## AuAl2 with Bi on 4 of 14 Al sites
r2SCAN results
remark: it fails the test of stability
volume change on forming from the elements: 6.29 %
heat of formation: -0.231 eV/atom
energy above competing phases: 0.13 eV/atom

## Cu9Al4 with 4/36 of the Cu sublattice occupied by Pd
r2SCAN results
volume change on forming from the elements: -3.70 %
heat of formation: -0.303 eV/atom
energy above competing phases: 0.021 eV/atom

## Ag3Sn with Cu on 9 of 18 Ag sites
r2SCAN results
remark: it fails the test of stability
volume change on forming from the elements: -6.57 %
heat of formation: 0.0440 eV/atom
energy above competing phases: 0.0700 eV/atom

## Pd7Ga3
r2SCAN results
volume change on forming from the elements: -9.57 %
heat of formation: -579.5 kJ/mol
energy above competing phases: 1.4 kJ/mol
Young's modulus: 147.700 GPa
bulk modulus: 166.5 GPa
shear modulus: 54.6 GPa

## AuSb2 co-doped with Ni (2 of 8 Au sites) and Sn (3 of 16 Sb sites)
r2SCAN results
volume change on forming from the elements: -7.51 %
heat of formation: -0.115 eV/atom
energy above competing phases: 0.0049 eV/atom

## Ni3Al4 co-doped with Co (5 of 24 Ni sites) and Sn (3 of 32 Al sites)
r2SCAN results
volume change on forming from the elements: -6.97 %
heat of formation: -0.563 eV/atom
energy above competing phases: 0.039 eV/atom

## solid Ni13In9
r2SCAN results
volume change on forming from the elements: -14.6 %
heat of formation: -268 kJ/mol
energy above competing phases: 119 kJ/mol
Young's modulus: 142 GPa
bulk modulus: 141 GPa
shear modulus: 53 GPa

## Ni3In with 7/18 of the Ni sublattice occupied by Au
r2SCAN results
volume change on forming from the elements: -10.8 %
heat of formation: -0.0774 eV/atom
energy above competing phases: 0.052 eV/atom

## NiAl3 co-doped with Au (1 of 8 Ni sites) and Ga (7 of 24 Al sites)
r2SCAN results
remark: it fails the test of stability
volume change on forming from the elements: -4.49 %
heat of formation: -0.3378 eV/atom
energy above competing phases: 0.0628 eV/atom

## Au2Bi with Pd on 2 of 16 Au sites and Zn on 3 of 8 Bi sites
r2SCAN results
remark: it fails the test of stability
volume change on forming from the elements: -4.47 %
heat of formation: -0.0380 eV/atom
energy above competing phases: 0.0882 eV/atom

## Au5Sn co-doped with Cu (2 of 20 Au sites) and Al (1 of 4 Sn sites)
r2SCAN results
volume change on forming from the elements: -2.90 %
heat of formation: -0.0610 eV/atom
energy above competing phases: 0.040 eV/atom

## Ni3Sn
r2SCAN results
volume change on forming from the elements: -15.2 %
heat of formation: -61.2 kJ/mol
energy above competing phases: 2.92 kJ/mol
Young's modulus: 198 GPa
bulk modulus: 187 GPa
shear modulus: 75 GPa

## solid Pd20Sb7
r2SCAN results
volume change on forming from the elements: -13.8 %
heat of formation: -1169 kJ/mol
energy above competing phases: -30 kJ/mol

## NiSb3 co-doped with Zn (4 of 8 Ni sites) and Pb (7 of 24 Sb sites)
r2SCAN results
remark: it fails the test of stability
volume change on forming from the elements: 1.16 %
heat of formation: -0.000808 eV/atom
energy above competing phases: 0.090 eV/atom

## Ag3Sn with 4/18 of the Ag sublattice occupied by Cu
r2SCAN results
volume change on forming from the elements: -5.66 %
heat of formation: 0.0267 eV/atom
energy above competing phases: 0.049 eV/atom

## solid Pt13In9
r2SCAN results
volume change on forming from the elements: -10.60 %
heat of formation: -1120.9 kJ/mol
energy above competing phases: 117.3 kJ/mol